Cu1 Rh1 Zr2 [No. 11]; DFT-r2SCAN; 400–700 nm absorption cross section per volume of a sphere in water in the small-particle limit 15 μm²/μm³; 700–1350 nm absorption cross section per volume of a sphere in water in the small-particle limit 4.8 μm²/μm³
Ba6AgZn5 [Cmmm]; DFT-r2SCAN; 400–700 nm absorption cross section per volume of a sphere in water in the small-particle limit 36 μm²/μm³; 700–1350 nm absorption cross section per volume of a sphere in water in the small-particle limit 8.9 μm²/μm³
Ni8 Sb1 Sn2 [No. 71]; DFT-r2SCAN; 400–700 nm absorption cross section per volume of a sphere in water in the small-particle limit 23 μm²/μm³; 700–1350 nm absorption cross section per volume of a sphere in water in the small-particle limit 4.8 μm²/μm³
Al1 Cu1 Sc2 [No. 225]; DFT-r2SCAN; 400–700 nm absorption cross section per volume of a sphere in water in the small-particle limit 18 μm²/μm³; 700–1350 nm absorption cross section per volume of a sphere in water in the small-particle limit 7.3 μm²/μm³
As1 Se3 Sn4 [No. 139]; r²SCAN+rVV10; 400–700 nm absorption cross section per volume of a sphere in water in the small-particle limit 8.9 μm²/μm³; 700–1350 nm absorption cross section per volume of a sphere in water in the small-particle limit 3.4 μm²/μm³
Y3Ru2Hg [P4/mmm]; DFT-r2SCAN; 400–700 nm absorption cross section per volume of a sphere in water in the small-particle limit 19 μm²/μm³; 700–1350 nm absorption cross section per volume of a sphere in water in the small-particle limit 6.9 μm²/μm³
Co1 Mg1 Ni1 Ti1 [No. 216]; DFT-r2SCAN; 400–700 nm absorption cross section per volume of a sphere in water in the small-particle limit 12 μm²/μm³; 700–1350 nm absorption cross section per volume of a sphere in water in the small-particle limit 4.9 μm²/μm³
Pd9 Te1 Ti2 [No. 123]; DFT-r2SCAN; 400–700 nm absorption cross section per volume of a sphere in water in the small-particle limit 9.7 μm²/μm³; 700–1350 nm absorption cross section per volume of a sphere in water in the small-particle limit 2.8 μm²/μm³
Ca5MgGa4 [P4/mmm]; DFT-r2SCAN; 400–700 nm absorption cross section per volume of a sphere in water in the small-particle limit 27 μm²/μm³; 700–1350 nm absorption cross section per volume of a sphere in water in the small-particle limit 4.8 μm²/μm³
Ge2 Mg2 Ni1 Rh1 [No. 72]; DFT-r2SCAN; 400–700 nm absorption cross section per volume of a sphere in water in the small-particle limit 22 μm²/μm³; 700–1350 nm absorption cross section per volume of a sphere in water in the small-particle limit 7.7 μm²/μm³
Ir1 Pt1 Rh1 Ti1 [No. 47]; DFT-r2SCAN; 400–700 nm absorption cross section per volume of a sphere in water in the small-particle limit 5.7 μm²/μm³; 700–1350 nm absorption cross section per volume of a sphere in water in the small-particle limit 2.6 μm²/μm³
As2 Sb3 Se1 Y6 [No. 12]; r²SCAN+rVV10; 400–700 nm absorption cross section per volume of a sphere in water in the small-particle limit 11 μm²/μm³; 700–1350 nm absorption cross section per volume of a sphere in water in the small-particle limit 4.0 μm²/μm³
Ni2 Ti1 Zr1 [No. 38]; DFT-r2SCAN; 400–700 nm absorption cross section per volume of a sphere in water in the small-particle limit 12 μm²/μm³; 700–1350 nm absorption cross section per volume of a sphere in water in the small-particle limit 4.7 μm²/μm³
Cu1 Pd1 Zn1 [No. 107]; DFT-r2SCAN; 400–700 nm absorption cross section per volume of a sphere in water in the small-particle limit 27 μm²/μm³; 700–1350 nm absorption cross section per volume of a sphere in water in the small-particle limit 3.4 μm²/μm³
Al1 La2 Pt3 Sn4 [No. 115]; DFT-r2SCAN; 400–700 nm absorption cross section per volume of a sphere in water in the small-particle limit 15 μm²/μm³; 700–1350 nm absorption cross section per volume of a sphere in water in the small-particle limit 6.9 μm²/μm³
As2 Se1 Te1 Y4 [No. 10]; r²SCAN+rVV10; 400–700 nm absorption cross section per volume of a sphere in water in the small-particle limit 9.2 μm²/μm³; 700–1350 nm absorption cross section per volume of a sphere in water in the small-particle limit 21 μm²/μm³
Ag2 Au1 Sn4 [No. 12]; DFT-r2SCAN; 400–700 nm absorption cross section per volume of a sphere in water in the small-particle limit 12 μm²/μm³; 700–1350 nm absorption cross section per volume of a sphere in water in the small-particle limit 2.5 μm²/μm³
Pt2 Sc1 Si3 [No. 12]; DFT-r2SCAN; 400–700 nm absorption cross section per volume of a sphere in water in the small-particle limit 11 μm²/μm³; 700–1350 nm absorption cross section per volume of a sphere in water in the small-particle limit 6.9 μm²/μm³
Ge2 Hf2 Zn1 [No. 12]; DFT-r2SCAN; 400–700 nm absorption cross section per volume of a sphere in water in the small-particle limit 12 μm²/μm³; 700–1350 nm absorption cross section per volume of a sphere in water in the small-particle limit 4.5 μm²/μm³
Mn2 Pd1 Zr3 [No. 123]; DFT-r2SCAN; 400–700 nm absorption cross section per volume of a sphere in water in the small-particle limit 19 μm²/μm³; 700–1350 nm absorption cross section per volume of a sphere in water in the small-particle limit 5.9 μm²/μm³
NiAs-type IrSb; DFT-r2SCAN; 400–700 nm absorption cross section per volume of a sphere in water in the small-particle limit 22 μm²/μm³; 700–1350 nm absorption cross section per volume of a sphere in water in the small-particle limit 6.6 μm²/μm³
As2 Ba1 Fe2 [No. 139]; DFT-r2SCAN; 400–700 nm absorption cross section per volume of a sphere in water in the small-particle limit 16 μm²/μm³; 700–1350 nm absorption cross section per volume of a sphere in water in the small-particle limit 2.7 μm²/μm³
V4GaAl [P4/mmm]; DFT-r2SCAN; 400–700 nm absorption cross section per volume of a sphere in water in the small-particle limit 9.2 μm²/μm³; 700–1350 nm absorption cross section per volume of a sphere in water in the small-particle limit 3.9 μm²/μm³
HfPd5Sb [P4/mmm]; DFT-r2SCAN; 400–700 nm absorption cross section per volume of a sphere in water in the small-particle limit 11 μm²/μm³; 700–1350 nm absorption cross section per volume of a sphere in water in the small-particle limit 3.6 μm²/μm³
Ag2 Pd2 Zn1 [No. 139]; DFT-r2SCAN; 400–700 nm absorption cross section per volume of a sphere in water in the small-particle limit 25 μm²/μm³; 700–1350 nm absorption cross section per volume of a sphere in water in the small-particle limit 5.2 μm²/μm³
Al15 Cu2 La5 Pt3 [No. 107]; DFT-r2SCAN; 400–700 nm absorption cross section per volume of a sphere in water in the small-particle limit 15 μm²/μm³; 700–1350 nm absorption cross section per volume of a sphere in water in the small-particle limit 5.1 μm²/μm³
Ba2RuZnN [P4/mmm]; r²SCAN+rVV10; 400–700 nm absorption cross section per volume of a sphere in water in the small-particle limit 33 μm²/μm³; 700–1350 nm absorption cross section per volume of a sphere in water in the small-particle limit 5.5 μm²/μm³
C3 O1 S4 Sc8 [No. 166]; DFT-r2SCAN; 400–700 nm absorption cross section per volume of a sphere in water in the small-particle limit 11 μm²/μm³; 700–1350 nm absorption cross section per volume of a sphere in water in the small-particle limit 14 μm²/μm³
Al3 La2 Pt5 [No. 72]; DFT-r2SCAN; 400–700 nm absorption cross section per volume of a sphere in water in the small-particle limit 20 μm²/μm³; 700–1350 nm absorption cross section per volume of a sphere in water in the small-particle limit 5.4 μm²/μm³
Pd8 Sb2 Ti1 [No. 12]; DFT-r2SCAN; 400–700 nm absorption cross section per volume of a sphere in water in the small-particle limit 13 μm²/μm³; 700–1350 nm absorption cross section per volume of a sphere in water in the small-particle limit 4.0 μm²/μm³
Al1 Au2 [No. 62]; DFT-r2SCAN; 400–700 nm absorption cross section per volume of a sphere in water in the small-particle limit 13 μm²/μm³; 700–1350 nm absorption cross section per volume of a sphere in water in the small-particle limit 3.6 μm²/μm³
CaPt2O4 [P42/mmc]; DFT-r2SCAN; 400–700 nm absorption cross section per volume of a sphere in water in the small-particle limit 35 μm²/μm³; 700–1350 nm absorption cross section per volume of a sphere in water in the small-particle limit 13 μm²/μm³